{"formula": "Sr3GeN", "sg": "Pnma", "xc": "r²SCAN+rVV10", "net moment per formula unit [μB]": 0.00}